We ran DFT-HSE06 on Ge2SnTe4 (space group C2/m) and found that its volume of the conventional unit cell (14 atoms) is 420.9 Å³ and its volume per atom is 30.07 Å³.